First-principles data

CaIr2P2 [P3121]
functional: r2SCAN meta-GGA
unit-cell volume (Z = 3): 267.3 Å³

Pd$_{2}$SnY [P2$_{1}$/m]
functional: r2SCAN meta-GGA
unit-cell volume (Z = 2): 156.4 Å³

germanium selenide [Pmma]
functional: rev-vdW-DF2
unit-cell volume: 117.8 Å³
number of formula units Z: 2

CsDyGe$_{4}$Rh$_{4}$ [P4/mmm]
functional: r2SCAN meta-GGA
unit-cell volume (10 atoms): 212.8 Å³

Ga$_{4}$La$_{2}$LuZr$_{3}$ [C222]
functional: DFT (PBEsol)
unit-cell volume (20 atoms): 467.4 Å³

Hf$_{3}$S$_{6}$Se$_{4}$Zr$_{2}$ [Cm]
functional: r2SCAN+D3(BJ)
unit-cell volume: 710.9 Å³
number of formula units Z: 2

Hf$_{2}$O$_{9}$Ta$_{2}$ [P2/c]
functional: r2SCAN meta-GGA
unit-cell volume: 532.5 Å³
number of atoms in the cell: 52

LiMn$_{2}$O$_{3}$ [C2/c]
functional: MACE-MPA-0 (machine-learned potential)
remark: not the ground state
unit-cell volume (Z = 8): 502.5 Å³

antifluorite sodium telluride
functional: PBE+D3
unit-cell volume (12 atoms): 369.1 Å³
volume per atom: 30.76 Å³

HgMnO$_{3}$ [Pm$\bar{3}$m]
functional: DFT (PBE)
unit-cell volume: 54.96 Å³
number of atoms in the cell: 5

CoNi [Pm$\bar{3}$m]
functional: SCAN+rVV10
unit-cell volume (2 atoms): 21.81 Å³

Ba$_{2}$P [I4/mmm]
functional: DFT-LDA
unit-cell volume (12 atoms): 387.7 Å³

Bi$_{2}$SnSr$_{2}$ [Immm]
functional: r2SCAN meta-GGA
unit-cell volume: 348.4 Å³
number of formula units Z: 2

Co$_{2}$F$_{2}$O$_{3}$Te [Pnma]
functional: r2SCAN+U
unit-cell volume (32 atoms): 402.9 Å³

HfVSnS6 [R3]
functional: HSE06+D3(BJ)
unit-cell volume (hexagonal axes): 537.6 Å³
number of atoms in the cell: 27

C$_{3}$Ge$_{5}$ [R3m]
functional: r2SCAN meta-GGA
unit-cell volume (hexagonal axes): 369.4 Å³
number of atoms in the cell: 24